crystal  space group  theory  result
MgCrAlO4 spinel  Imma  DFT-PBEsol  unit cell volume (Z = 4) 275.2 Å³; volume per atom 9.830 Å³
CaSnS2  P4/mmm  SCAN0  conventional cell volume (Z = 1) 95.09 Å³
body-centered cubic molybdenum  -  DFT-r2SCAN  conventional cell volume 31.28 Å³; number of atoms in the cell 2; volume per atom 15.64 Å³
Ba3OTe2  Pnma  r²SCAN+rVV10  unit cell volume 875.3 Å³; number of atoms in the cell 24
MgCdHg2Se4  I-42m  DFT (LDA)  volume of the conventional unit cell 438.8 Å³; number of formula units Z 2
Y3Ga  Pm-3m  DFT-r2SCAN  unit-cell volume (Z = 1) 107.2 Å³; volume per atom 26.79 Å³
Cs2TeBr4I2  I4/mmm  PET-OMat-S (machine-learned potential)  unit-cell volume 789.4 Å³; number of formula units Z 2
Pb3CdSSe3  P4mm  PET-OMAD-S (machine-learned potential)  volume of the unit cell 210.7 Å³; number of atoms in the cell 8
Ti2MoCN2  I4/mmm  DFT (LDA)  unit cell volume 113.4 Å³; number of atoms in the cell 12
transjordanite (dinickel phosphide)  -  DFT-PBE  unit cell volume 100.8 Å³; number of formula units Z 3
Pt4AuZn5  P4/mmm  DFT-r2SCAN  unit cell volume (10 atoms) 144.7 Å³
Mg2Cd2Se3Te  P3m1  DFT-r2SCAN  unit cell volume (8 atoms) 234.2 Å³; volume per atom 29.28 Å³